Computed values

DFT (r2SCAN) gives CoPt2Cu3 in Pmmm (remark: another spin order may be lower) a total magnetic moment of 2.58 μB/formula unit.
rev-vdW-DF2 predicts that NbSe5 in C2/m, #12 has a total spin moment of 0.00 μB per formula unit.
r²SCAN+rVV10 gives NaLiNpSe3 in P21/m, #11 a magnetic moment per formula unit of 0.00 μB.
DFT (r2SCAN) predicts that Ti2Ge in P-62m, #189 has a net moment of 0.00 μB/formula unit.
DFT (LDA) gives Sc2VMoGa2 in P-4m2, #115 (remark: doubtful) a magnetic moment of 0.00 μB per formula unit.
TASK gives Ir3PtNi2 in P3m1, #156 (remark: another spin order may be lower) a total magnetic moment of 2.30 μB per formula unit.
hybrid DFT (HSE06) gives Pb3Ta4O13 in R3m, #160 a total magnetic moment of 0.00 μB per formula unit.
r²SCAN+rVV10 gives barium hexafluorophosphate (Ba(PF6)2) in Pa-3, #205 a net moment of 0.00 μB/formula unit.
r²SCAN+rVV10 gives CsCr2F6 in Imma, #74 a total spin moment of 7.00 μB/formula unit.
DFT (r2SCAN) gives ScAl2N3 in Pmn21, #31 a magnetic moment per formula unit of 0.00 μB.
DFT (LDA) gives zircon-type ytterbium orthovanadate a total spin moment per formula unit of 1.00 μB.
hybrid DFT (HSE06) gives lanthanum stannate pyrochlore a net magnetic moment of 0.00 μB per formula unit.
DFT (PBE) predicts that TaOs3 in Pm-3m has a total moment μ_tot of 0.00 μB per formula unit.
r²SCAN+U predicts that chromic oxide (Cr2O3) in R32, #155 has a net magnetic moment of 0.00 μB per formula unit.
DFT (r2SCAN) predicts that FeIr4Zn2Sn in P4/mmm has a total magnetic moment of 4.49 μB/formula unit.
r²SCAN+rVV10 gives BeGa2GeN4 in I-42m, #121 a total spin moment per formula unit of 0.00 μB.
r²SCAN+rVV10 gives KMn4As3 in P4/mmm, #123 a total spin moment of 20.0 μB per formula unit.
DFT (r2SCAN) predicts that LiPdH in Pmm2, #25 has a magnetic moment of 0.00 μB per formula unit.
DFT (PBEsol) gives TbH2O2Cl in P21/m, #11 (remark: not the ground state) a total magnetic moment of 6.0 μB/formula unit.
r²SCAN+U gives MgTiVO4 in P4122, #91 a net magnetic moment of 0.00 μB per formula unit.
DFT (r2SCAN) predicts that EuBe2(BO3)2 in P-1, #2 (remark: the magnetic order is undecided) has a net moment per formula unit of 7.00 μB.
DFT (r2SCAN) predicts that HFeO2 in C2/c has a magnetic moment of 0.00 μB/formula unit.
r²SCAN+rVV10 gives In3Al11O18 in R32 a net moment per formula unit of 0.00 μB.
r²SCAN+rVV10 gives Be13Se15 in Pmmn, #59 a total spin moment per formula unit of 0.00 μB.